Simulation summary

crystal, symmetry, system, method, result
orthorhombic MgO3Sn2, Pnma, "antisite Sn on the Mg sublattice, growth conditions most conducive to defect formation", r2SCAN with HSE06 band edges, formation energy E_f of the defect with charge 0 for a Fermi level at the top of the valence band 1.36 eV; formation energy E_f of the defect with charge -1 for a Fermi level at the top of the valence band 3.30 eV; formation energy E_f of the defect with charge -2 for a Fermi level at the top of the valence band 4.51 eV; formation energy E_f of the defect with charge -3 for a Fermi level at the top of the valence band 6.50 eV; formation energy E_f of the defect with charge -4 for a Fermi level at the top of the valence band 8.60 eV
orthorhombic IrO4Ru, Cmmm, +3% axial strain in the [010] direction, r²SCAN, lattice parameter along the a axis 6.540 angstrom; b 6.358 angstrom; c 3.117 angstrom; volumetric mass density 9.155 g/cc; mean nearest-neighbor separation 1.973 angstrom; shortest Ru nearest-neighbour distance 1.978 angstrom
trigonal CdHg3S8Zn4, P3m1, -, B1WC, "calculated direct gap Eg,dir 1.238 eV"
tetragonal Pd2Ti, I4/mmm, "(110) facet, Pd2Ti-terminated, with Pd2Ti beneath", r²SCAN, average surface stress (fxx + fyy)/2 (positive in tension) 1.2 N/m